## Sc2S3 (Fddd)
r²SCAN results
average linear thermal expansivity at T = 300 K: 10.8 ppm/K
mean coefficient of linear thermal expansion from 300 to 1000 K: 11.6 ppm/K
coefficient of thermal expansion at 300 K in the full quasiharmonic approximation: 11.2 ppm/K
average Gruneisen parameter at 300 K: 1.12
(∂P/∂T)_V at 300 K: 1.9 MPa/K
ZPE-induced relative change in equilibrium volume: 0.59 % of volume

## β-Ga2Se3 (Cc, monoclinic)
r²SCAN results
average linear thermal expansivity at T = 300 K: 10.0 ppm/K
mean coefficient of linear thermal expansion from 300 to 1000 K: 10.5 ppm/K
coefficient of thermal expansion at 300 K in the full quasiharmonic approximation: 10.4 ppm/K
average Gruneisen parameter at 300 K: 0.66
(∂P/∂T)_V at 300 K: 1.0 MPa/K
ZPE-induced relative change in equilibrium volume: 0.36 % of volume
experiment: linear thermal expansion coefficient = 8.9 10⁻⁶/K (monoclinic)